We ran BEEF-vdW on RuNi3Cu2 intermetallic [P3m1, trigonal] (remark: another spin order may be lower) and found that its total magnetic moment is 1.32 μB per formula unit.
When Ta2RhZn intermetallic [R-3m, rhombohedral] is calculated with r²SCAN, the magnetic moment per formula unit is 0.00 μB.
When the rubidium dysprosium sulfide RbDyS2 [R-3m, rhombohedral] is calculated with r²SCAN+rVV10 (remark: 4f moments left out), the magnetic moment is 0.00 μB/formula unit.
We ran PBE+U on the vanadium lead oxide V3Pb2O9 [Cc, monoclinic] (remark: other calculations of this phase find no net moment) and found that its net magnetic moment is 0.99 μB per formula unit.
We ran r²SCAN on SrBiFeNbO6 [R3] (remark: another spin order may be lower) and found that its magnetic moment is 4.0 μB/formula unit.
We ran r²SCAN on Cs2Np2O7 [C2/m] and found that its total spin moment is 0.00 μB/formula unit.
We ran r²SCAN+rVV10 on NASICON-type NaMo2(PO4)3 and found that its total magnetic moment per formula unit is 0.00 μB.
When the manganese palladium oxide MnPdO4 [P21/c, monoclinic] is calculated with r²SCAN, the net magnetic moment is 0.00 μB per formula unit.
We ran r²SCAN on the neodymium ruthenium osmium phosphide Nd3Ru4Os2P6 [I4/mmm, tetragonal] (remark: 4f moments left out) and found that its magnetic moment per formula unit is 0.00 μB.
When aluminum arsenide (AlAs) is calculated with GGA-PBEsol, the total spin moment is 0.00 μB per formula unit.
When the barium calcium gold germanide BaCaAu2Ge2 [P-3m1, trigonal] is calculated with r²SCAN, the total spin moment is 0.87 μB/formula unit.
When MnPdNi3 [Cm] is calculated with GGA-PBEsol (remark: doubtful; another spin order may be lower), the total spin moment is 2.48 μB/formula unit.
We ran r²SCAN+rVV10 on MnAt2 [P-3m1, trigonal] and found that its total magnetic moment per formula unit is 0.00 μB.
When Zr2VSe3Te3 [P3m1, trigonal] is calculated with r²SCAN+SOC (remark: another spin order may be lower), the magnetic moment is 1.26 μB/formula unit.
When the gadolinium nickel silicide GdNi9Si4 [I4/mcm, tetragonal] is calculated with PBE+U, the total spin moment is 7.21 μB/formula unit.
We ran r²SCAN on PtAg3 intermetallic [Pm-3m, cubic] and found that its net moment is 0.00 μB/formula unit.
When the gallium molybdenum telluride GaMoTe3 [P3, trigonal] is calculated with r²SCAN+D4, the total magnetic moment per formula unit is 0.00 μB.
We ran GGA-PBE on TiAl2Si [P4/nmm] and found that its magnetic moment is 0.00 μB per formula unit.
When Tl4CrMoCl8 [P4mm] is calculated with r²SCAN+U+rVV10, the magnetic moment per formula unit is 0.00 μB.
When CeRhCd2In3 intermetallic [P-4m2, tetragonal] is calculated with GGA-PBE (remark: another spin order may be lower), the net moment is 0.66 μB/formula unit.
When the rubidium osmium chloride RbOsCl6 [R-3, rhombohedral] is calculated with r²SCANh, the magnetic moment is 0.00 μB/formula unit.
We ran vdW-DF2 on the titanium aluminum gallium oxide Ti2AlGaO6 [R3, rhombohedral] (remark: another spin order may be lower) and found that its net magnetic moment is 2.0 μB/formula unit.
When monoclinic nickel diphosphide [C2/c, monoclinic] is calculated with r²SCAN, the magnetic moment is 0.00 μB/formula unit.
We ran r²SCAN on HfHg2 intermetallic [I4/mmm, tetragonal] and found that its total magnetic moment is 0.00 μB/formula unit.
We ran r²SCAN+U on Ni3Fe2TiO8 [P2] and found that its net moment is 0.00 μB/formula unit.
We ran r²SCAN+U on the nickel vanadium oxide Ni2V4O9 [Cc, monoclinic] (remark: the magnetic order is undecided) and found that its net magnetic moment is 2.00 μB per formula unit.
When the barium titanium oxide Ba3TiO5 [I4/mcm, tetragonal] is calculated with r²SCAN, the net moment per formula unit is 0.00 μB.
We ran HSE on the potassium sodium silver fluoride K2NaAgF6 [Fm-3m, cubic] and found that its net magnetic moment is 0.00 μB per formula unit.
We ran GGA-PBE on Mn6TaPtN2 [P4/mmm] (remark: doubtful; another spin order may be lower) and found that its total magnetic moment is 8.46 μB per formula unit.
We ran HSE on zinc germanate (Zn2GeO4) [P4122, tetragonal] and found that its net moment per formula unit is 0.00 μB.
When LuYFe4 [F-43m] is calculated with r²SCAN+rVV10, the magnetic moment per formula unit is 7.29 μB.
When the thallium cobalt titanium oxide TlCoTiO4 [Pnma, orthorhombic] is calculated with PBE+U, the total magnetic moment per formula unit is 0.00 μB.